According to PET-MAD-S 1.6 (machine-learned potential), trigonal Te (P3121) (remark: doubtful: it relaxed to a cell whose proportions differ from the given one's by over 8%) has a volume of the unit cell of 109.6 Å³ and a number of atoms in the cell of 3.

According to PET-OMat-S (machine-learned potential), Ge$_{9}$Si (No. 160) has a volume of the unit cell (hexagonal axes) of 705.8 Å³, a number of formula units Z of 3 and a volume per atom of 23.53 Å³.

According to DFT (PBEsol), intermetallic Ir$_{2}$AgAuSn$_{8}$ (No. 139) has a volume of the unit cell of 549.5 Å³, a number of formula units Z of 2 and a volume per atom of 22.90 Å³.

According to MACE-MPA-0 (machine-learned potential), lutetium rhodium cobalt carbide (Lu$_{2}$RhCoC$_{2}$) (No. 47) has a volume of the unit cell (6 atoms) of 89.38 Å³.

According to DFT (PBE), intermetallic Mg$_{4}$Ni$_{5}$Ga$_{6}$ (No. 160) has a volume of the unit cell (hexagonal axes) of 743.9 Å³ and a number of formula units Z of 3.

According to MACE-MPA-0 (machine-learned potential), Ag$_{2}$GeTe$_{2}$S (No. 36) has a volume of the unit cell (24 atoms) of 695.9 Å³.

At the PET-OMat-S+D3(BJ) (machine-learned potential) level, As$_{2}$SeTe$_{2}$ (No. 12) shows a volume of the unit cell of 515.0 Å³ and a number of formula units Z of 4.

At the DFT (PBEsol) level, Ba$_{2}$Ca$_{2}$BiTe$_{2}$Br (No. 139) shows a volume of the unit cell (Z = 2) of 593.4 Å³ and a volume per atom of 37.09 Å³.

At the DFT (PBEsol) level, ζ′-Au$_{5}$Sn shows a volume of the unit cell (hexagonal axes, 18 atoms) of 321.6 Å³ and a volume per atom of 17.87 Å³.

At the r²SCAN+rVV10 level, mercury manganese selenide (HgMnSe$_{2}$) (No. 156) shows a volume of the unit cell of 95.40 Å³, a number of formula units Z of 1 and a volume per atom of 23.85 Å³.

According to DFT (PBE), PdCoSi4 (R-3m) has a volume of the unit cell (hexagonal axes) of 261.0 Å³ and a number of atoms in the cell of 18.

According to TM, sodium silver sulfide (NaAgS) (No. 67) (remark: doubtful: it relaxed to a cell whose proportions differ from the given one's by over 8%) has a volume of the unit cell (Z = 4) of 276.7 Å³.

At the r2SCAN meta-GGA level, samarium iridium silicide (Sm$_{3}$Ir$_{2}$Si$_{2}$) (No. 63) shows a volume of the unit cell (28 atoms) of 582.4 Å³.

At the MACE-MPA-0 (machine-learned potential) level, niobium zirconium titanium oxide (NbZrTi$_{2}$O$_{8}$) (No. 25) shows a volume of the unit cell (12 atoms) of 130.6 Å³ and a volume per atom of 10.88 Å³.

According to PET-MAD-S 1.6 (machine-learned potential), NaLa$_{2}$TlSe$_{3}$S (No. 1) has a volume of the unit cell (16 atoms) of 479.5 Å³.

At the DFT (PBEsol) level, Ti2PtAl3 (R-3m) shows a volume of the unit cell (hexagonal axes) of 277.6 Å³, a number of atoms in the cell of 18 and a volume per atom of 15.42 Å³.